{"formula": "hexagonal Zn₃Ta", "sg": "P6̄m2", "xc": "MACE-MPA-0 (machine-learned potential)", "cell volume (Z = 1) [Å³]": 63.04}